DFT results

We ran r²SCAN on a (1 0 5)-oriented surface of Ir₂Zr₂Ca (I4/mmm) and found that its surface energy σ is 1.5 J m⁻².
When a (101̄3)-oriented surface of Sn₄AgPt₃ (P3̄m1) is calculated with r²SCAN, the surface energy σ is 1.0 J m⁻².
When a (0 0 1)-oriented surface of Sn₂CaF₆ (P1̄) (terminated by F over Sn) is calculated with r2SCAN+rVV10, the surface energy σ is 0.2 J m⁻².
When a (1 1 2)-oriented surface of Ni₃Ca₅ (I4/mcm) (spin-paired calculation) is calculated with r²SCAN, the surface energy σ is 0.7 J m⁻².
We ran r²SCAN on a (0 1 0)-oriented surface of Al₂GaCuRh₂Hf₃ (Amm2) (slab thickness = 6.2 Å) and found that its surface energy σ is 2.3 J m⁻².
When a (112̄0)-oriented surface of GaTi₄C₂As (P6̄m2) (slab thickness = 4.6 Å) is calculated with HSE06 (remark: doubtful: it includes the strain energy of another functional's geometry), the surface energy σ is 2.4 J m⁻².
When a (0 1 0)-oriented surface of SrB₂O₄ (strontium metaborate) (Pbcn) (terminated by 2 O over 2 B) is calculated with r²SCAN, the surface energy σ is 0.8 J m⁻².
When a (1 0 1̄)-oriented surface of TiLa₂CaO₆ (P2₁/c) (terminated by O over O and O) is calculated with r²SCAN, the surface energy σ is 1.1 J m⁻².